PET-MAD-S 1.6 (machine-learned potential) predicts that In2PSb in R3m has a conventional cell volume (hexagonal axes) of 722.2 Å³ and a number of formula units Z of 6.

r2SCAN+rVV10 gives Al$_2$HfS$_5$ in I-4m2 a conventional cell volume (128 atoms) of 2561 Å³.

PBEsol predicts that Ta4AsP7 in P1 has a conventional cell volume of 189.9 Å³, a number of formula units Z of 1 and a volume per atom of 15.83 Å³.

r2SCAN gives Y$_2$Pd$_3$AgSi$_4$ in P-4m2 a conventional cell volume of 174.0 Å³ and a number of formula units Z of 1.

MACE-MPA-0 (machine-learned potential) predicts that NiGe in P213 has a conventional cell volume of 103.8 Å³, a number of formula units Z of 4 and a volume per atom of 12.98 Å³.

Stillinger-Weber (force field) predicts that Cd3ZnS2Te2 in P3m1 has a conventional cell volume (8 atoms) of 222.3 Å³.

PBE gives vacancy-ordered double perovskite Cs2MoCl6 in Fm-3m a conventional cell volume of 1173 Å³, a number of atoms in the cell of 36 and a volume per atom of 32.59 Å³.

PBEsol gives NaCl (common salt) a conventional cell volume of 177.3 Å³ and a number of atoms in the cell of 8.

PBEsol gives wurtzite gallium(III) antimonide a conventional cell volume of 114.2 Å³, a number of formula units Z of 2 and a volume per atom of 28.55 Å³.

r2SCAN predicts that Pb$_2$CdS$_3$ in Immm has a conventional cell volume (12 atoms) of 294.3 Å³ and a volume per atom of 24.53 Å³.

PBE+D3(BJ) gives SSb2SeTe in R3m a conventional cell volume (hexagonal axes, 15 atoms) of 402.4 Å³ and a volume per atom of 26.82 Å³.

WC gives Ba2CaS3 in Immm a conventional cell volume of 347.4 Å³ and a number of atoms in the cell of 12.